tetragonal CsSbClF₃ (112) surface (No. 121), top layer a half layer of Cl, then 2 Cs, from the bulk band edges; r2SCAN; VBM depth below vacuum: 6.1 eV
monoclinic YHfZrO₅Cl (100) surface (No. 14); r2SCAN+rVV10; VBM depth below vacuum: 6.7 eV
BaYZn3GaO7 (P63mc), (10-10) surface, ending in half a plane of O over BaYZn, from the bulk band edges; r2SCAN; VBM depth below vacuum: 5.5 eV
SnHfS₂Se₂, two-dimensional crystal; HSEsol; VBM depth below vacuum: 6.3 eV
hexagonal Zn₂InGaO₅ (10-10) surface (No. 194), top layer Zn₂O₃, then In₂Ga₂O₄, from the bulk band edges; r2SCAN; VBM depth below vacuum: 6.4 eV
Cu3TaTe4 (P-43m), (111) surface, ending in 3 Cu over 3 Te, from the bulk band edges; r2SCAN+rVV10; VBM depth below vacuum: 5.6 eV
orthorhombic Cu₂O₃ (copper(III) oxide) (No. 43), (110) slab, 11.2 Å thin film; mBEEF; VBM depth below vacuum: 7.5 eV
hexagonal OsV₂S₆ (0001) surface (No. 193); r2SCAN+rVV10; VBM depth below vacuum: 6.0 eV
trigonal Ba₂CaTe₃ (10-10) surface (No. 164), top layer Te (out of BaTe), then Ba (out of BaTe) and CaTe, from the bulk band edges; HSE06; VBM depth below vacuum: 6.1 eV
Cu3(AsO4)2 (P-1), (001) surface, ending in 2 O over Cu, from the bulk band edges; r2SCAN; VBM depth below vacuum: 7.0 eV
NaCl-type calcium telluride (210) surface, top layer CaTe, then CaTe, from the bulk band edges; HSE06; VBM depth below vacuum: 5.0 eV
cubic Cd₃BeSe₄ (110) surface (No. 215), top layer CdBeSe₂, then Se, from the bulk band edges; r2SCAN+rVV10; VBM depth below vacuum: 6.2 eV